{"formula": "Ta2TiSi3C6", "sg": "P3m1", "xc": "DFT-PBEsol", "conventional cell volume (Z = 1) [Å³]": 143.3, "volume per atom [Å³]": 11.94}
{"formula": "Mg3 O5 Zn2", "sg": "Immm", "xc": "DFT (r2SCAN)", "unit-cell volume [Å³]": 189.3, "number of formula units Z": 2, "volume per atom [Å³]": 9.467}